DFT results

GdSi2 (P6/mmm) / r²SCAN / computed VBM–CBM gap 0.00 eV [experimental value: GdSi2 (phase not stated): band gap = 0 eV (metallic, no gap)]